Calculated properties

PbAl2Ti2O8 (space group P-3) was studied in r²SCAN, where its calculated least direct gap equals 4.78 eV and its calculated band gap with spin-orbit coupling equals 4.29 eV.
Within r²SCAN+U, ScInMo2O8 (space group P-3m1) (remark: has imaginary modes) is found to have a most imaginary phonon frequency of -57 cm-1 and a highest phonon frequency of 983 cm-1.
Within r²SCAN, Hf3Ru4Ge (space group Pmmm) is found to have a shear modulus of 109 GPa, a Young's modulus of 280 GPa, a Poisson ratio of 0.28, a density of 13.1 g/cm³, a hydrostatic bulk modulus of 216 GPa and a universal anisotropy index of 0.15.
Ba2SrBiO6 (space group P-31c) was studied in r²SCAN, where its quadrupole coupling size (Sr) equals 51.1 MHz, its highest NQR line (Sr) equals 8.51 MHz, its field gradient Vzz (Bi) equals -4.63 ×10²¹ V/m², its field gradient's asymmetry (Bi) equals 0.00, its quadrupole coupling size (Bi) equals 47.3 MHz and its highest NQR line (Bi) equals 7.88 MHz.
BiGa2Al3As6 (space group P3m1) was studied in PET-OMat-S (machine-learned potential), where its volume equals 25.5 Å³/atom.
Ir4Bi3AsS4 (space group R3) was studied in r²SCAN, where its volume equals 19.0 Å³/atom.
Mg2RhAu (space group P4/mmm) was studied in r²SCAN, where its energy of formation equals -0.58 eV/atom.
Within r²SCAN, LaSc3Pt2 (space group Pmc21) is found to have an absorption of a small sphere in water (400 to 700 nm) of 21 μm²/μm³ and an absorption of a small sphere in water (700 to 1350 nm) of 5.8 μm²/μm³.
Be on a ZnTe(110) substrate was studied in r²SCAN with HSE06 band edges (remark: this method failed a lab check: a barrier's change between two contacts on one III–V crystal; this method failed a lab check: a barrier's change between two nitrides or other such compounds on Si or Ge), where its electron barrier equals 0.738 eV and its hole barrier equals 1.22 eV.
AgCuZnSnTe4 (space group I-4) was studied in r²SCAN, where its calculated band gap equals 0.16 eV.
Re2Al (space group I4/mmm) was studied in r²SCAN, where its calculated band gap with spin-orbit coupling equals 0.00 eV.
Sr3CaAu4 (space group Im-3m) was studied in r²SCAN, where its volume equals 26.6 Å³/atom.
Within r²SCAN, IrCu2Zn (space group P4/mmm) is found to have a quadrupole coupling size (Zn) of 17.0 MHz and a highest NQR line (Zn) of 5.11 MHz.
Within HSE06, the (11-20) surface of MgZnTe2 (space group R3m) (ending in MgZnTe2 over MgZnTe2, from the bulk band edges) is found to have a surface ionization energy of 5.93 eV.
Within HSE12s, MgPd2Zn (space group P4/mmm) is found to have a volume of 14.9 Å³/atom.
Within MACE-MPA-0 (machine-learned potential), Cd3ZnS2Te2 (space group R3m) (remark: without LO-TO splitting) is found to have a top optical phonon of 258 cm-1.